DFT results

formula; space group; case; functional; Sommerfeld coefficient γ [mJ/(mol K²)]
In3Ag2Co2Sb3; P3m1; on the lattice of In3Cu2Co2Sb3; PBEsol+DMFT; 12.31
Al3Cu2Co2; C2/m; -; PBEsol+DMFT; 14.007